Computed values

formula	space group	system	theory	remark	result
ZrGeTe₄	#36	Br dopant on a Te site (Br_{Te}), Wyck. 4a, frac. coords. 0 0.22 0.42	DD-RSH-CAM	further charges may be stable	donor level (0/+) above E_v 0.66 eV; donor level (0/+) below E_c 0.02 eV
InSe₃	#1	-	r2SCAN meta-GGA	-	Frohlich mass (hole) 1.4 m_e; m_e* (Fröhlich model) 0.32 m_e
Na2YBiO4	P2/m	at 2.5 GPa	SevenNet-l3i5 (machine-learned potential)	-	V/N 14.4 Å^3/atom
SrCaO2	P-3m1	3 + 3 superlattice	evGW0@PBEsol	-	theoretical E_gap 5.50 eV
AuRbSiS₃	#12	-	r2SCAN+rVV10	-	electron density-of-states effective mass 0.56 m_e; CB effective density of states at 300 K 1.1e+19 cm^-3; gap to the next-higher conduction band 0.73 eV; effective hole mass 1.0 m_e; hole DOS mass m_dh 1.0 m_e; 300 K effective density of valence-band states N_V 2.5e+19 cm^-3
AuCdRbS₂	#54	p-type transport	r2SCAN + SOC	-	S at carrier concentration 1e+18 cm⁻³ and T = 600 K 599 μV/K; S at carrier concentration 1e+19 cm⁻³ and T = 600 K 402 μV/K; S at carrier concentration 1e+20 cm⁻³ and T = 600 K 215 μV/K; S at carrier concentration 1e+21 cm⁻³ and T = 600 K 90 μV/K
TiGaSr₂O₆	#225	-	r2SCAN meta-GGA	-	max. NQR freq. (O) 0.314 MHz
KTbP4O12	P21	-	r2SCAN meta-GGA	-	stiffness coefficient c46 -4.0 GPa